Calculated properties

Formula, Space group, Theory, Real relative permittivity (n² − k²) at 633 nm, Imaginary permittivity ε″ at 633 nm
Ti5RuIr4, P4/mmm, r²SCAN, 13, 17